compound & symmetry & system & method & result & experimental value \\
\hline
ScMnCoB$_2$ & I-4m2, tetragonal & - & r2SCAN meta-GGA & Sc 3d PDOS at E$_F$ (states/eV/Sc atom) 0.40; Mn 3d PDOS at E$_F$ (states/eV/Mn atom) 0.50; Co 3d PDOS at E$_F$ (states/eV/Co atom) 0.66; B 2p PDOS at E$_F$ (states/eV/B atom) 0.20 & - \\
YBiO$_2$S & P2$_1$/m, monoclinic & - & r2SCAN meta-GGA & bulk modulus under hydrostatic loading 86.1 GPa & - \\
molybdenum(IV) chloride & C2/m, monoclinic & - & r²SCAN+rVV10 & crystallographic density D$_x$ 3.478 g/cm3; a-axis lattice constant 11.61 Å; lattice parameter b 6.461 Å; cell parameter along the c axis 8.087 Å; interaxial angle β in the conventional cell 131.6 degrees & MoCl4 (α, P-31c): density 3.192 g/cm³ \\
SnSbSe$_2$I & P321, trigonal & - & r²SCAN+rVV10 & barrier height for layer gliding 0.53 meV/Å²; interlayer slip barrier (harder-to-shear interface if there are two) 1.04 meV/Å² & - \\
Mg$_3$Cu$_8$In & R3m, rhombohedral & - & r2SCAN meta-GGA & CIE L* 86; a* (CIELAB colour) 1; CIE b* 5; C* (CIELAB color) 6 & - \\
C$_{24}$H$_{20}$BrNO$_3$ & P1, triclinic & - & r²SCAN+rVV10 shifted to the HSE06 gap & n(589 nm) at 10° from the b axis 1.70; n (λ = 589 nm, E at 26° to a) 1.81; principal refractive index at 589 nm (axis inclined 27° to c) 1.84 & - \\
Tl$_2$MnF$_6$ & P-3m1, trigonal & - & DFT (PBEsol) & elastic Debye temperature θ$_D$ 146.4 K & - \\
Cd$_2$Zn$_2$S$_3$Te & R3m, rhombohedral & ε$_{biax}$ = -3% in the (0001) plane, all other strains zero & r2SCAN meta-GGA & min. optical phonon freq. at Γ (imag. as negative) 13.28 cm^-1 & - \\
Ta$_2$MoO$_8$ & Cmm2, orthorhombic & - & TASK & theoretical smallest valence-to-conduction band gap at the same k-point 2.193 eV & - \\
CsCdZn$_3$As$_3$ & Pmm2, orthorhombic & - & DFT (PBEsol) & min. optical phonon freq. at Γ (imag. as negative) -48.83 cm^-1 & - \\
Ca$_2$Pd$_4$GeAs$_3$ & P-4m2, tetragonal & - & r2SCAN meta-GGA & crystallographic density D$_x$ 7.04 g/cm3 & - \\
Sr$_2$Pd$_6$Sb & C2/m, monoclinic & - & r2SCAN meta-GGA & bulk elastic modulus 97 GPa & - \\